Computed values

r²SCAN predicts that TaAs₂ (tantalum diarsenide) (space group C2/m, monoclinic) (-3% uniaxial strain along [010]) has a longest distance from Ta to its first shell of neighbours of 3.319 Å and a mean transverse strain of 0.608 %.
r²SCAN predicts that WNbTaHfC₄ (space group Cm, monoclinic) (-0.5% uniaxial strain along [001]) has a longest distance from Ta to its first shell of neighbours of 2.248 Å and a mean transverse strain of 0.118 %.